| crystal | symmetry | system | theory | remark | result |
|---|---|---|---|---|---|
| Ag$_2$GeTe$_3$ | Cmc2$_1$ | - | r2SCAN meta-GGA | - | mean atomic volume 31.4 Å^3/atom |
| Ta4ZnB | No. 125 | - | r2SCAN meta-GGA | - | net spin moment 0.00 μB/atom |
| corundum (alumina) | - | substitutional C impurity at the O site paired with a substitutional C impurity at the O site | r2SCAN meta-GGA | C_O–C_O(-4) may not be converged; a level of C_O–C_O may be missing | charge-state transition level (4-/2-) referenced to the VBM 5.34 eV |
| P$_3$BrCl$_{14}$ | I4/m | - | r2SCAN+rVV10 | - | convex hull distance ΔE$_{hull}$ 0.0 meV atom⁻¹; atomization energy per atom 2.49 eV atom⁻¹; calculated density 2.45 g/cm3 |
| Cmcm ZrSi2(001) on P-4m2 CdZnTe2(100) [zincblende (110)] | - | - | r2SCAN+rVV10 | - | shortest interfacial contact distance 2.53 Å; interfacial dipole energy 0.14 eV |
| Ba$_2$YWO$_6$ | R$\bar{3}$m | - | r2SCAN+U | - | spacing between the uppermost valence band and the next one of like spin 2.49 eV |
| C$_{10}$H$_{22}$Br$_2$N$_4$O$_2$ | P$\bar{1}$ | - | r2SCAN+rVV10 | - | Pugh ratio (K/G) 2.42; speed of sound (longitudinal) 3.92 km/s; S-wave velocity V$_S$ 2.03 km/s; average sound velocity 2.27 km/s; Debye temperature θ$_D$ 327 K; minimum lattice thermal conductivity 1.0 W/m-K |
| TiH$_2$Br$_3$ | P6$_3$/mmc | - | r2SCAN+U+rVV10 shifted to the HSE06 gap | - | refractive index in the long-wavelength limit 1.92; high-frequency relative permittivity 3.69; real refractive index (589 nm) 2.01; double refraction at long wavelengths 0.158; birefringence at 589 nm 0.192; direct absorption onset at α = 1 μm⁻¹ 3.59 eV |
| Sr$_2$FeTaO$_6$ | P2$_1$/c | - | HSE06 hybrid DFT | - | highest Fe on-site moment magnitude within atom-centered spheres 4.07 μ_B |
| K$_2$BeSiSe$_4$ | Fddd | - | r2SCAN+rVV10 | - | electron density-of-states effective mass 2.7 m_e; N$_c$ at room temperature 1.1e+20 cm^-3; ΔE to next CB 0.01 eV; m$_h$* 1.1 m_e; m$_h$* (DOS) 1.5 m_e; effective density of states in the valence band at room temperature 4.6e+19 cm^-3 |
| CaHfN$_2$ | I4$_1$/amd | - | RPA@r2SCAN | - | formation energy per atom -1.58 eV atom⁻¹ |
| Ba$_2$NiPtO$_6$ | P$\bar{3}$m1 | - | r2SCAN+U + spin-orbit coupling | The undoped crystal's own electrons and holes change the coefficient by 10 μV/K or more up to 10¹⁹ per cm³ at 900 K, and the second set's often at heavier doping and lower temperature too. Those values, of which some even have their sign reversed, hang on the gap, and on giving electrons and holes the same relaxation time. HSE06 gives these bands a gap of 2.47 eV; The holes are so heavy that they may hop rather than move in bands, which the calculation assumes | S$_a$ (undoped, 600 K) -809 μV/K; S$_a$ (undoped, 900 K) -565 μV/K; undoped thermopower at 600 K with ∇T along c -834 μV/K; undoped thermopower at 900 K with ∇T along c -619 μV/K |
| RbCdGeAs$_2$ (1 1 0) surface | P$\bar{1}$ | - | r2SCAN meta-GGA | - | surface formation energy 0.31 J m-2 |
| Zn$_3$Ti$_2$N$_4$ | Pmc2$_1$ | - | r2SCAN meta-GGA | - | mean atomic volume 12.3 Å^3/atom |
| Ba$_2$AgZn$_3$Sb$_4$ | P$\bar{4}$m2 | - | r2SCAN+rVV10 | - | principal EFG component V$_{zz}$ at the Ba site 1.04 ×10²¹ V/m²; electric field gradient asymmetry η at the barium nucleus 0.66; modulus of the barium nuclear quadrupole coupling e²Qq/h 5.95 MHz; highest Ba NQR frequency 3.18 MHz; principal EFG component V$_{zz}$ at the Ag site 0.90 ×10²¹ V/m²; electric field gradient asymmetry η at the silver nucleus 0.00 |
| PbSe$_2$ (lead diselenide) | I4/mcm | ε$_{biax}$ = -0.75% in the (001) plane | r2SCAN meta-GGA | without LO-TO splitting | highest phonon wavenumber at q = 0 (without LO–TO splitting) 273 cm-1 |